Calculated properties

formula	symmetry	method	phonon cutoff energy [meV]
tetragonal ZrNi₂Si₂	I4/mmm, No. 139	r²SCAN	61
cubic NiGaSn	F4̄3m, No. 216	r²SCAN	28
LaPtSn	P-62m	PBEsol + SOC	22